compound  symmetry  functional  result
La8Sb5As  I-4, tetragonal  r2SCAN+rVV10  average Bader volume per La atom 25.4 Å^3; average Bader volume per Sb atom 40.8 Å^3; average Bader volume per As atom 34.6 Å^3
CsSmGeSe4  P212121  r2SCAN+rVV10  average Bader volume per Cs atom 39.5 Å^3; average Bader volume per Sm atom 18.9 Å^3; average Bader volume per Ge atom 14.6 Å^3; average Bader volume per Se atom 35.9 Å^3
GaZnAgMg2  P21/m, monoclinic  r²SCAN  average Bader volume per Mg atom 7.0 Å^3; average Bader volume per Ag atom 31.2 Å^3; average Bader volume per Zn atom 23.0 Å^3; average Bader volume per Ga atom 22.2 Å^3
Cs3Rb3CdI8  R-3m  r2SCAN+rVV10  average Bader volume per Cs atom 41.0 Å^3; average Bader volume per Rb atom 30.4 Å^3; average Bader volume per Cd atom 19.5 Å^3; average Bader volume per I atom 57.8 Å^3
Mo2WNb  F-43m, cubic  r²SCAN  average Bader volume per Nb atom 14.0 Å^3; average Bader volume per W atom 18.4 Å^3; average Bader volume per Mo atom 16.2 Å^3
TiCu2P  I41/amd  r²SCAN  average Bader volume per Ti atom 10.2 Å^3; average Bader volume per Cu atom 11.2 Å^3; average Bader volume per P atom 18.3 Å^3
YTl5Br8  P1, triclinic  r2SCAN+rVV10  average Bader volume per Tl atom 31.3 Å^3; average Bader volume per Y atom 15.3 Å^3; average Bader volume per Br atom 35.0 Å^3
BeTa  Cmcm, orthorhombic  r²SCAN  average Bader volume per Ta atom 17.1 Å^3; average Bader volume per Be atom 6.7 Å^3
Sc2Rh3Al  Cmmm  r²SCAN  average Bader volume per Sc atom 9.6 Å^3; average Bader volume per Rh atom 21.9 Å^3; average Bader volume per Al atom 7.2 Å^3
Sn2BaO3  Imma, orthorhombic  r²SCAN  average Bader volume per Ba atom 26.2 Å^3; average Bader volume per Sn atom 27.1 Å^3; average Bader volume per O atom 16.2 Å^3
Zr5Ti7O24  P2  r²SCAN  average Bader volume per Zr atom 10.1 Å^3; average Bader volume per Ti atom 7.0 Å^3; average Bader volume per O atom 12.3 Å^3
Os2CeSi2  I4/mmm, tetragonal  r²SCAN  average Bader volume per Ce atom 18.8 Å^3; average Bader volume per Os atom 21.2 Å^3; average Bader volume per Si atom 12.4 Å^3